BeTe$_{2}$Zn [I$\bar{4}$2d, tetragonal], temperature: 300
functional: HSE06 hybrid DFT
κ$_{L}$ along c at room temperature (HSE06, phonon BTE): 15.42 W/mK
Δκ$_{L}$/κ$_{L}$ from natural to isotopically pure composition (HSE06, 300 K): 6.2 %

BaCa$_{2}$O$_{3}$ [P$\bar{3}$m1, trigonal], temperature: 300
functional: HSE06 hybrid DFT
κ$_{L}$ along c at room temperature (HSE06, phonon BTE): 3.24 W/mK

CuLi$_{2}$TaTe$_{4}$ [P$\bar{4}$2m, tetragonal], temperature: 300
functional: HSE06 hybrid DFT
κ$_{L}$ along c at room temperature (HSE06, phonon BTE): 4.77 W/mK

boron subphosphide [R$\bar{3}$m, rhombohedral], temperature: 300, grain: 2
functional: HSE06 hybrid DFT
κ$_{L}$ along c at room temperature (HSE06, phonon BTE): 205.98 W/mK
experiment: thermal conductivity 38 W/(m K) (polycrystal, 298 K, impure oligocrystalline sample)

As$_{3}$Ca$_{2}$STeTm$_{3}$ [Cm, monoclinic], temperature: 300
functional: HSE06 hybrid DFT
κ$_{L}$ along c at room temperature (HSE06, phonon BTE): 3.55 W/mK

HLaSiZn [P3m1, trigonal], temperature: 300
functional: HSE06 hybrid DFT
κ$_{L}$ along c at room temperature (HSE06, phonon BTE): 6.47 W/mK

HfSe2 [P-3m1], temperature: 300
functional: HSE06+D3
κ$_{L}$ along c at room temperature (HSE06, phonon BTE): 3.21 W/mK